At the PET-OMat-S (machine-learned potential) level, Mg3ZnCd2Cl6 [C2/m] (remark: doubtful: the cell and its end members may not have kept one structure) shows a mixing energy relative to MgCdCl2 and MgZnCl2 in the R-3m structure of -0.013 meV/atom.